DFT results

According to r2SCAN, BaBiIr (P2_13, cubic) has a volume of the unit cell of 376.3 Å³ and a number of atoms in the cell of 12.
According to rVV10, ClISe (P1, triclinic) has a volume of the unit cell (6 atoms) of 212.8 Å³.
At the r2SCAN level, La4Ni3O10 (Cmce) shows a volume of the unit cell (Z = 4) of 828.2 Å³.
According to MACE-MPA-0 (machine-learned potential), CuNi2Se4 (C2/m, monoclinic) has a volume of the unit cell (Z = 2) of 249.5 Å³.
According to PBEsol, Ag2AlCu (P3m1, trigonal) has a volume of the unit cell (Z = 1) of 60.14 Å³.
According to r2SCAN, Fe2Ga8La (Pbam, orthorhombic) has a volume of the unit cell of 731.7 Å³ and a number of formula units Z of 4.
According to r2SCAN, elpasolite-type AlF6NaRb2 has a volume of the unit cell (Z = 4) of 566.0 Å³.
According to r2SCAN, AgAl2BaSi (Imm2, orthorhombic) has a volume of the unit cell (10 atoms) of 223.6 Å³.
According to LDA, Al5N8ScY2 (P1, triclinic) has a volume of the unit cell of 162.7 Å³ and a number of atoms in the cell of 16.
According to PET-MAD-S 1.6 (machine-learned potential), HfMgTi3Zr3 (P3m1, trigonal) has a volume of the unit cell (Z = 2) of 335.1 Å³.
According to r²SCAN+rVV10, Nb2Se5 (P21/m) has a volume of the unit cell (14 atoms) of 310.5 Å³.
According to PBE, Al2SrTe4 (P4/nbm, tetragonal) has a volume of the unit cell of 475.9 Å³, a number of atoms in the cell of 14 and a volume per atom of 33.99 Å³.